Simulation summary

| compound | theory | remark | result |
|---|---|---|---|
| Pn-3m Cu2O(111) on Pmc21 ScAlN2(100) [wurtzite (11-20)] | r2SCAN+rVV10 | - | work of interfacial separation 2.01 J m⁻²; minimum distance across the interface d_min 1.78 Å; interfacial dipole shift -0.00293 eV |
| TiN (100)/SrSnO3 (101) stack, fit 2 | r2SCAN+rVV10 | this method failed a lab check: work of separation | work of interfacial separation 2.44 J m⁻² |
| P63mc Ru7B3(0001) on P-3m1 Ge2Sb2Te5(0001) | r2SCAN+rVV10 | this method failed a lab check: work of separation | work of interfacial separation 2.63 J m⁻² |
| MoSi2 (001)/HgIn (11-20) stack | r2SCAN+rVV10 | - | work of interfacial separation 1.56 J m⁻²; minimum distance across the interface d_min 2.58 Å; ΔΦ (film relative to the substrate) 0.596 eV |
| Ni (001)/LaPO4 (010) | r2SCAN+rVV10 | this method failed a lab check: a work of adhesion's change between two substrates | work of separation (WoS) 0.79 J m⁻²; work of adhesion Wad (at most 2γ_metal) 0.79 J m⁻²; θc 137 deg |
| BaMg2As2 (10-11)/TiO2 (100) [P4_2/mnm] stack | r2SCAN+rVV10 | - | work of interfacial separation 0.657 J m⁻²; minimum distance across the interface d_min 2.01 Å; interfacial dipole shift -1.52 eV |
| Re (0001)/brookite-type TiO2 (110) | r2SCAN+rVV10 | this method failed a lab check: a work of adhesion's change between two substrates | work of separation (WoS) 1.37 J m⁻²; work of adhesion Wad (at most 2γ_metal) 1.37 J m⁻²; θc 125 deg |
| YPO4 (100)/Ca3GeO (110) stack | r2SCAN+rVV10 | - | work of interfacial separation 1.42 J m⁻²; minimum distance across the interface d_min 2.14 Å; interfacial dipole shift 0.54 eV |